Crystal  Symmetry  System  Functional  Cleavage energy [J m-2]
Ga2TeSe  P3m1  atomically thin sheet, 1L  PBE+D3(BJ)  0.3
GeTiO3  R-3  atomically thin sheet, 2 layers thick  r²SCAN+rVV10  0.3